Computed values

We ran r²SCAN on Ti₂Co₂Pd intermetallic (P4/mbm) and found that its largest on-site spin moment (sphere-integrated) is 1.06 μ_B, its average spin splitting within 1 eV below the valence band maximum is 0.050 eV, its mean spin-splitting energy over the first 1 eV of the unoccupied bands is 0.053 eV, its max. current spin polarization P_max is 47 % and its relative energy of the lowest-lying non-altermagnetic spin structure (lowest altermagnet taken as zero) is 4.9 meV per magnetic atom.